Compound; Symmetry; Theory; Remark; Seebeck coefficient at zero doping and T = 300 K [μV K⁻¹]; Seebeck coefficient at zero doping and T = 600 K [μV K⁻¹]; Seebeck coefficient at zero doping and T = 900 K [μV K⁻¹]
MgAgYTe3; No. 11; r2SCAN with spin–orbit coupling; The undoped crystal's own electrons and holes change the coefficient by 10 μV/K or more up to 10¹⁸ per cm³ at 600 K and up to 10¹⁹ at 900 K, and the second set's often at heavier doping and lower temperature too. Those values, of which some even have their sign reversed, hang on the gap, and on giving electrons and holes the same relaxation time. r2SCAN usually makes a gap too narrow. HSE06 gives these bands a gap of 0.89 eV; -212; -220; -200